DFT results

tetragonal Sn(110)/rhombohedral Y2C(10-14) interface, coincidence cell 3 by r2SCAN+rVV10 -> separation work 1.99 J/m^2, shortest interfacial contact distance 2.30 Å, Φ(Sn) − Φ(Y2C) 1.69 eV
antiperovskite Ti3AlN(100)/rock-salt MgO(100) interface by r2SCAN+rVV10 (remark: this method failed a lab check: work of separation) -> separation work 2.36 J/m^2
fcc Pt(100)/tetragonal ZnGa2Te4(100) interface by r2SCAN+rVV10 (remark: this method failed a lab check: work of separation) -> separation work 2.61 J/m^2
trigonal MgBe2N2(0001)/hexagonal CuI(0001)B interface, coincidence cell 2 by r2SCAN+rVV10 -> separation work 0.465 J/m^2, shortest interfacial contact distance 1.97 Å, interface dipole -0.927 eV
NiAl(110) in contact with TiSi-terminated Mn5Si3-structured Ti5Si3(10−11) by r2SCAN+rVV10 -> ideal work of separation (W_sep) 2.87 J/m^2, work of adhesion (lesser of the work of separation and twice the metal surface energy) 2.87 J/m^2, wetting angle 64 deg, interfacial separation 1.70 Å
P63/mcm Sc5Ge3(10-10) on Pm-3m Pd3Sn(110) by r2SCAN+rVV10 -> separation work 3.70 J/m^2, shortest interfacial contact distance 2.42 Å, Φ(Sc5Ge3) − Φ(Pd3Sn) -1.15 eV
cubic Ir(100)/tetragonal K2UO4(001) interface by r2SCAN+rVV10 (remark: this method failed a lab check: work of separation) -> separation work 0.54 J/m^2
TiO2(110) [P4_2/mnm]/rhombohedral YOF(0001) interface by r2SCAN+rVV10 -> separation work 0.564 J/m^2, shortest interfacial contact distance 1.88 Å, interface dipole 0.529 eV
Heusler Co2FeSi(111)/hexagonal Zr3Al3C5(0001) interface by r2SCAN+rVV10 -> separation work 3.29 J/m^2, shortest interfacial contact distance 2.15 Å, Φ(Co2FeSi) − Φ(Zr3Al3C5) 1.96 eV
Ruddlesden-Popper Ba2ZrS4(110)/rhombohedral RbHoS2(0001) interface by r2SCAN+rVV10 -> separation work 0.24 J/m^2, shortest interfacial contact distance 3.51 Å
perovskite PrScO3(001)/cubic CdS(110) interface by r2SCAN+rVV10 -> separation work 1.28 J/m^2, shortest interfacial contact distance 2.26 Å, interface dipole -1.00 eV
Fm-3m CoSi2(111) on P63/mmc Ru(0001) by r2SCAN+rVV10 -> separation work 4.39 J/m^2, shortest interfacial contact distance 2.28 Å, Φ(CoSi2) − Φ(Ru) 0.10 eV
Fm-3m Al(100) on C2/c Ta2O5(100), fit 2 by r2SCAN+rVV10 (remark: this method failed a lab check: work of separation) -> separation work 0.903 J/m^2
Fm-3m TaC(100) on Im-3m Mo(100), fit 2 by r2SCAN+rVV10 -> separation work 3.60 J/m^2, shortest interfacial contact distance 2.22 Å, Φ(TaC) − Φ(Mo) -0.312 eV
I4/mmm NbPd3(001) on P63mc InN(10-10) by r2SCAN+rVV10 (remark: this method failed a lab check: work of separation) -> separation work 3.19 J/m^2
fcc Pt(100)/tetragonal BaTiO3(100) interface by r2SCAN+rVV10 (remark: this method failed a lab check: work of separation) -> separation work 2.09 J/m^2